DFT results

CaO2 [Pa-3], gap: G0W0; the Bethe-Salpeter equation (on r²SCAN's bands, from G0W0's gap); calculated excitation energy of the lowest bright exciton (using the G0W0 quasiparticle gap) 4.56 eV